With r2SCAN+rVV10, we obtain for La6PtS5 (C2/m) (remark: metallic, and in good metals electrons carry most of the heat) a Pugh's ratio B/G of 2.15, a longitudinal elastic wave velocity (v_l) of 4.56 km/s, a sound velocity v_T (shear mode) of 2.44 km/s, an average sound velocity of 2.73 km/s, a Debye temperature (Θ_D) of 275 K and an amorphous limit of the lattice thermal conductivity of 0.60 W/m-K.